First-principles data

Be3SiB2 [P31], compare: mixture | BEEF-vdW against the same mixture relaxed again | E(compound) − E(competing-phase mixture) in BEEF-vdW: 21 meV per atom